Computed values

- Li5TaO5 (C2/m), Ta antisite on the Li site (Ta_Li), site 4i at 0.29 0 0.15: r2SCAN with HSE06 band edges (remark: further charges may be stable) (0/-1) level relative to the valence band maximum 4.75 eV, (0/-1) level's depth below the conduction band minimum 0.62 eV
- Ga3AlO6 (R-3), Ga vacancy, site 6c at 0 0 0.32: r2SCAN with HSE06 band edges (-2/-3) level relative to the valence band maximum 2.56 eV, (-2/-3) level's depth below the conduction band minimum 2.72 eV
- Cu4Zr7S16 (R3m), H interstitial (H_i): r2SCAN with HSE06 band edges (+1/0) level relative to the valence band maximum 1.08 eV, (+1/0) level's depth below the conduction band minimum 0.01 eV
- perovskite barium tin oxide, Cl substituting for O (Cl_O): HSE (remark: further charges may be stable) (+1/0) level relative to the valence band maximum 2.51 eV, (+1/0) level's depth below the conduction band minimum 0.00 eV
- SrZn2O3 (Immm), N substituting for O (N_O), site 4j at 0.5 0 0.2: HSE (+3/0) level relative to the valence band maximum 0.41 eV, (+3/0) level's depth below the conduction band minimum 2.57 eV, (0/-1) level relative to the valence band maximum 0.99 eV, (0/-1) level's depth below the conduction band minimum 1.99 eV
- CsNbB2O6 (Pmn2_1), Si substituting for B (Si_B): DD-RSH-CAM (+1/0) level relative to the valence band maximum 5.65 eV, (+1/0) level's depth below the conduction band minimum 1.16 eV, (0/-1) level relative to the valence band maximum 5.78 eV, (0/-1) level's depth below the conduction band minimum 1.04 eV
- K2LiInAs2 (Cmce), C substituting for As (C_As), site 8e at 0.25 0.4 0.25: r2SCAN+rVV10 with HSE06 band edges (+1/0) level relative to the valence band maximum 0.06 eV, (+1/0) level's depth below the conduction band minimum 1.36 eV, (0/-1) level relative to the valence band maximum 0.70 eV, (0/-1) level's depth below the conduction band minimum 0.72 eV
- BaHf2O5 (C2/m), Al substituting for Hf (Al_Hf), site 4i at 0.29 0 0.13: r2SCAN with HSE06 band edges (0/-1) level relative to the valence band maximum 0.95 eV, (0/-1) level's depth below the conduction band minimum 4.17 eV
- wurtzite GaN (P63mc), Mn on Ga's site next to P on N's site: HSE (+2/+1) level relative to the valence band maximum 0.43 eV, (+2/+1) level's depth below the conduction band minimum 2.77 eV, (+1/0) level relative to the valence band maximum 1.07 eV, (+1/0) level's depth below the conduction band minimum 2.12 eV, (0/-1) level relative to the valence band maximum 2.32 eV, (0/-1) level's depth below the conduction band minimum 0.88 eV
- InPS4 (I-4), S vacancy defect (Vac_S): DD-RSH-CAM (remark: further charges may be stable) (+2/0) level relative to the valence band maximum 1.26 eV, (+2/0) level's depth below the conduction band minimum 2.91 eV, (0/-1) level relative to the valence band maximum 2.91 eV, (0/-1) level's depth below the conduction band minimum 1.26 eV, (-1/-2) level relative to the valence band maximum 3.01 eV, (-1/-2) level's depth below the conduction band minimum 1.17 eV
- Ga2TeS4 (I4/m), Br on S's site: r2SCAN+rVV10 with HSE06 band edges (remark: further charges may be stable) (+1/0) level relative to the valence band maximum 1.54 eV, (+1/0) level's depth below the conduction band minimum 1.05 eV, (0/-1) level relative to the valence band maximum 1.56 eV, (0/-1) level's depth below the conduction band minimum 1.03 eV
- ordered GaSb0.125As0.875 (F-43m), H interstitial (H_i): HSE (+1/-1) level relative to the valence band maximum 0.77 eV, (+1/-1) level's depth below the conduction band minimum 0.14 eV
- lutetium tantalate (I4_1/a), H interstitial (H_i): HSE (+1/-1) level relative to the valence band maximum 4.10 eV, (+1/-1) level's depth below the conduction band minimum 1.91 eV
- Zn2SnSiN4 (Pmn21), Si vacancy: HSE (+2/+1) level relative to the valence band maximum 1.26 eV, (+2/+1) level's depth below the conduction band minimum 1.29 eV, (+1/0) level relative to the valence band maximum 1.67 eV, (+1/0) level's depth below the conduction band minimum 0.88 eV
- leiteite zinc metaarsenite, native As interstitial (As_i): r2SCAN+rVV10 with HSE06 band edges (+3/+1) level relative to the valence band maximum 1.44 eV, (+3/+1) level's depth below the conduction band minimum 3.41 eV, (+1/0) level relative to the valence band maximum 2.51 eV, (+1/0) level's depth below the conduction band minimum 2.33 eV, (0/-1) level relative to the valence band maximum 2.76 eV, (0/-1) level's depth below the conduction band minimum 2.08 eV
- Pb2Ti3O8 (C2/m), native Pb interstitial (Pb_i): r2SCAN+rVV10 with HSE06 band edges (remark: further charges may be stable) (+4/+2) level relative to the valence band maximum 0.42 eV, (+4/+2) level's depth below the conduction band minimum 2.39 eV, (+2/+1) level relative to the valence band maximum 1.71 eV, (+2/+1) level's depth below the conduction band minimum 1.11 eV
- ZrS3 (P21/m), Zr vacancy: r2SCAN+rVV10 with HSE06 band edges (remark: further charges may be stable) (+1/0) level relative to the valence band maximum 0.35 eV, (+1/0) level's depth below the conduction band minimum 1.63 eV, (0/-1) level relative to the valence band maximum 0.92 eV, (0/-1) level's depth below the conduction band minimum 1.06 eV, (-1/-2) level relative to the valence band maximum 1.96 eV, (-1/-2) level's depth below the conduction band minimum 0.02 eV
- scheelite lutetium niobate (I4_1/a), F substituting for O (F_O): r2SCAN with HSE06 band edges (+1/0) level relative to the valence band maximum 4.12 eV, (+1/0) level's depth below the conduction band minimum 1.23 eV
- monoclinic ZrO2 (P21/c), Si on O's site, site 4e at 0.43 0.17 0.66: r2SCAN with HSE06 band edges (remark: further charges may be stable) (+4/+2) level relative to the valence band maximum 3.34 eV, (+4/+2) level's depth below the conduction band minimum 1.87 eV, (+2/0) level relative to the valence band maximum 4.18 eV, (+2/0) level's depth below the conduction band minimum 1.03 eV, (0/-2) level relative to the valence band maximum 4.60 eV, (0/-2) level's depth below the conduction band minimum 0.60 eV
- Zn2TaN3 (Cmc2_1), W substituting for Ta (W_Ta): r2SCAN with HSE06 band edges (+1/0) level relative to the valence band maximum 2.71 eV, (+1/0) level's depth below the conduction band minimum 0.78 eV
- La2Cu2O2TeS (P4mm), Te vacancy: HSE (+2/0) level relative to the valence band maximum 0.47 eV, (+2/0) level's depth below the conduction band minimum 1.84 eV
- BaPd2S4 (P21/m), Cl on S's site, site 2e at 0.8 0.25 0.51: DD-RSH-CAM (+1/0) level relative to the valence band maximum 0.63 eV, (+1/0) level's depth below the conduction band minimum 1.41 eV, (0/-1) level relative to the valence band maximum 1.31 eV, (0/-1) level's depth below the conduction band minimum 0.73 eV
- A-lanthana, Si substituting for La (Si_La): r²SCAN (+1/-1) level relative to the valence band maximum 3.95 eV
- La4Bi2S9 (Pnma), Zr substituting for La (Zr_La), site 4c at 0.05 0.25 0.24: r2SCAN+rVV10 with HSE06 band edges (+1/-1) level relative to the valence band maximum 1.56 eV, (+1/-1) level's depth below the conduction band minimum 0.15 eV